DyPt3B (#99) by DFT (r2SCAN) -> lightness (L*) 83, CIELAB a* 2, CIE b* 2, chroma C* 3
Fe4Co (Fmmm) by DFT (r2SCAN) -> lightness (L*) 78, CIELAB a* 1, CIE b* 2, chroma C* 3
ScMnPd2 (#123) by DFT (r2SCAN) -> lightness (L*) 73, CIELAB a* 3, CIE b* 5, chroma C* 5
CdPdBr5 (#15) by r2SCAN+rVV10 -> lightness (L*) 61, CIELAB a* -1, CIE b* 17, chroma C* 17
Y3AgAu2 (P4/mmm) by DFT (r2SCAN) -> lightness (L*) 69, CIELAB a* 9, CIE b* 15, chroma C* 17
Ag3Ga8Al2 (#12) by DFT (r2SCAN) -> lightness (L*) 91, CIELAB a* 0.00, CIE b* 0.00, chroma C* 0.00
face-centered cubic gold by DFT (r2SCAN) -> lightness (L*) 80, CIELAB a* 22, CIE b* 16, chroma C* 27
CoNi (#166) by DFT (r2SCAN) -> lightness (L*) 84, CIELAB a* 2, CIE b* 1, chroma C* 2